First-principles data

triclinic PtLa4Br5 (space group P-1)
functional: r2SCAN+rVV10
cell volume V (20 atoms): 631.2 Å³

orthorhombic Sn8Hf7SiO32 (space group Fmmm)
functional: r2SCANh
cell volume V (192 atoms): 2291 Å³

tetragonal PdMoTi2 (space group P4/mmm)
functional: LAK
cell volume V (4 atoms): 65.57 Å³

tetragonal SnCd2SiAs4 (space group I-4)
functional: HSE06 hybrid DFT
cell volume V: 417.9 Å³
number of atoms in the cell: 16

trigonal HgMg2P2 (space group P3m1)
functional: DFT (PBEsol)
cell volume V: 98.17 Å³
number of formula units Z: 1
volume per atom: 19.63 Å³

hexagonal PbHgSc4 (space group P-6m2)
functional: DFT (PBEsol)
cell volume V (Z = 1): 132.7 Å³

monoclinic AlBN2 (space group Cm)
functional: DFT (PBE)
cell volume V: 141.5 Å³
number of atoms in the cell: 16

tetragonal Sc2InYTe2 (space group P4mm)
functional: PET-OMAD-S (machine-learned potential)
cell volume V: 152.3 Å³
number of formula units Z: 1